Computed values

1. ordered Sc0.5Al0.5N (R3m): DFT (PBEsol) (remark: without LO-TO splitting) highest optical phonon frequency at Γ 687 cm⁻¹
2. Mo5Si3(110) on BeTe(110): r²SCAN+rVV10 with HSE06 band edges (remark: this method failed a lab check: a barrier's change between two metals on one substrate) electron injection barrier 1.07 eV, hole injection barrier 1.31 eV
3. Ti2TcIn (P4/mmm): r2SCAN meta-GGA electron–phonon coupling constant times mean square phonon energy (r2SCAN, including any spin–orbit correction) 124 meV², Allen-Dynes logarithmic average frequency ω_ln (r2SCAN, any SOC correction included) 21.9 meV
4. YIr3 (R-3m): r2SCAN meta-GGA r.m.s. velocity on the Fermi surface 2.65 10⁵ m/s, a-axis plasma frequency 2.96 eV, b-axis plasma frequency 2.96 eV, plasma frequency ω_p along c 3.35 eV